Calculated properties

Compound & Symmetry & Case & Method & Result \\
\hline
AgSn2Sb2 & C2/m & - & r²SCAN+rVV10 & ε_2^inter(3 eV) 15; ε_2^inter(5 eV) 5.2 \\
orthorhombic Y2CuInTe4 & #63 & - & r²SCAN+rVV10 & energy separation between the two highest valence bands 0.03 eV \\
Sr2CaSnTe2Se2 & P2/m & +2.4% shear strain between [001] and [010] & HSE12 & calculated band gap 2.5 eV \\
orthorhombic TiRh6In5 & #65 & - & DFT-r2SCAN & intensity reflection coefficient at 450 nm 55 %; intensity reflection coefficient at 550 nm 54 %; intensity reflection coefficient at 633 nm 52 %; intensity reflection coefficient at 650 nm 52 % \\